Computed values

At the PBEsol+DMFT level, Ruddlesden–Popper Sr3V2O7 (space group I4/mmm) (at 1.5 GPa) shows a highest long-lived on-site d-electron moment in the paramagnetic (PM) phase of 0.467 μB, a max. d-shell μ$_{inst}$ of 1.578 μB and a quasiparticle mass enhancement factor m*/m$_b$ of 1.726. According to PBEsol+DMFT, TaRuPd$_4$ (space group F-43m, no. 216) has a highest long-lived on-site d-electron moment in the paramagnetic (PM) phase of 0.852 μB, a max. d-shell μ$_{inst}$ of 1.704 μB and a quasiparticle mass enhancement factor m*/m$_b$ of 1.870. At the PBEsol+DMFT level, Co$_2$Al$_3$ (space group I4/mmm, no. 139) shows a highest long-lived on-site d-electron moment in the paramagnetic (PM) phase of 0.302 μB, a max. d-shell μ$_{inst}$ of 1.334 μB and a quasiparticle mass enhancement factor m*/m$_b$ of 1.604. At the PBEsol+DMFT level, Cr2TaWN4 (space group P3m1) shows a highest long-lived on-site d-electron moment in the paramagnetic (PM) phase of 0.602 μB, a max. d-shell μ$_{inst}$ of 2.033 μB and a quasiparticle mass enhancement factor m*/m$_b$ of 1.341. According to PBEsol+DMFT, TiSe2 (space group R3m) (at 0.5 GPa) has a highest long-lived on-site d-electron moment in the paramagnetic (PM) phase of 0.068 μB, a max. d-shell μ$_{inst}$ of 1.474 μB and a quasiparticle mass enhancement factor m*/m$_b$ of 1.097. According to PBEsol+DMFT, Ta2W3Nb2 (space group R-3m) has a highest long-lived on-site d-electron moment in the paramagnetic (PM) phase of 0.091 μB, a max. d-shell μ$_{inst}$ of 1.714 μB and a quasiparticle mass enhancement factor m*/m$_b$ of 1.029. At the PBEsol+DMFT level, Hf$_3$NbCN$_3$ (space group Amm2, no. 38) shows a highest long-lived on-site d-electron moment in the paramagnetic (PM) phase of 0.157 μB, a max. d-shell μ$_{inst}$ of 1.631 μB and a quasiparticle mass enhancement factor m*/m$_b$ of 1.072. At the PBEsol+DMFT level, VWB$_4$ (space group Pmmm, no. 47) shows a highest long-lived on-site d-electron moment in the paramagnetic (PM) phase of 0.279 μB, a max. d-shell μ$_{inst}$ of 1.816 μB and a quasiparticle mass enhancement factor m*/m$_b$ of 1.186. At the PBEsol+DMFT level, Ni$_6$InO$_8$ (space group Fm-3m, no. 225) shows a highest long-lived on-site d-electron moment in the paramagnetic (PM) phase of 1.667 μB and a max. d-shell μ$_{inst}$ of 1.783 μB. According to PBEsol+DMFT, a slab model of the (0001) surface of Rh$_2$Ni$_3$ (thickness ≈ 10 Å, indexed as {111} in the underlying cubic cell) has a highest long-lived on-site d-electron moment in the paramagnetic (PM) phase of 0.451 μB, a max. d-shell μ$_{inst}$ of 1.273 μB and a quasiparticle mass enhancement factor m*/m$_b$ of 1.960. At the PBEsol+DMFT level, Zn replacing Al (site 2 of 2) in D022 VAl$_3$ (space group I4/mmm, no. 139) (site fraction 1/27) shows a highest long-lived on-site d-electron moment in the paramagnetic (PM) phase of 0.220 μB and a max. d-shell μ$_{inst}$ of 1.860 μB. At the PBEsol+DMFT level, TiMnCo$_4$ (space group F-43m, no. 216) ((001) biaxial strain, ε = +3%) shows a highest long-lived on-site d-electron moment in the paramagnetic (PM) phase of 3.610 μB and a max. d-shell μ$_{inst}$ of 3.755 μB.